Task: estimate the r²SCAN result for Ag2 Al1 Ga1 Te4 (I-4).
Answer: κL along a at 300 K (BTE, r2SCAN) 1.69 W/(m·K), κph(300 K) parallel to b from the Peierls–Boltzmann equation at the r²SCAN level 1.69 W/(m·K), c-axis lattice thermal conductivity at 300 K from the Boltzmann transport equation with r2SCAN 1.62 W/(m·K), phonon mean-free-path at a normalised accumulated thermal conductivity of 0.5 at 300 K (Peierls–Boltzmann equation, r²SCAN) 74.2 nm, isotropic average of the lattice thermal conductivity tensor at 300 K without isotopic disorder (phonon Boltzmann equation, r2SCAN meta-GGA) 1.67 W/(m·K) and four-phonon (4ph) share of scattering among the phonons responsible for heat transport at 300 K from the Peierls–Boltzmann equation in r2SCAN 24.0 %

Task: estimate the r²SCAN result for Ca2 Fe2 Ga1 La1 O8 (Pm) (remark: without scattering by spins).
Answer: κL along a at 300 K (BTE, r2SCAN) 3.42 W/(m·K), κph(300 K) parallel to b from the Peierls–Boltzmann equation at the r²SCAN level 2.42 W/(m·K), c-axis lattice thermal conductivity at 300 K from the Boltzmann transport equation with r2SCAN 3.58 W/(m·K), isotropic average of the lattice thermal conductivity tensor at 300 K without isotopic disorder (phonon Boltzmann equation, r2SCAN meta-GGA) 3.15 W/(m·K) and r2SCAN-BTE phonon thermal conductivity at 300 K, maximised over all directions 3.59 W/(m·K)

Q: What does r2SCAN+rVV10 give for calcium neptunate (C2/m) (remark: without scattering by spins)?
A: The κL along a at 300 K (BTE, r2SCAN) is 13.22 W/(m·K), the κph(300 K) parallel to b from the Peierls–Boltzmann equation at the r²SCAN level is 8.43 W/(m·K), the c-axis lattice thermal conductivity at 300 K from the Boltzmann transport equation with r2SCAN is 8.60 W/(m·K), the isotropic average of the lattice thermal conductivity tensor at 300 K without isotopic disorder (phonon Boltzmann equation, r2SCAN meta-GGA) is 9.93 W/(m·K) and the r2SCAN-BTE phonon thermal conductivity at 300 K, maximised over all directions is 13.23 W/(m·K).

Q: What does r²SCAN give for Ca1 Cd1 O2 (P4/mmm)?
A: The κL along a at 300 K (BTE, r2SCAN) is 12.58 W/(m·K), the κph(300 K) parallel to b from the Peierls–Boltzmann equation at the r²SCAN level is 12.58 W/(m·K), the c-axis lattice thermal conductivity at 300 K from the Boltzmann transport equation with r2SCAN is 10.81 W/(m·K), the phonon mean-free-path at a normalised accumulated thermal conductivity of 0.5 at 300 K (Peierls–Boltzmann equation, r²SCAN) is 141.2 nm, the isotropic average of the lattice thermal conductivity tensor at 300 K without isotopic disorder (phonon Boltzmann equation, r2SCAN meta-GGA) is 12.15 W/(m·K) and the four-phonon (4ph) share of scattering among the phonons responsible for heat transport at 300 K from the Peierls–Boltzmann equation in r2SCAN is 14.3 %.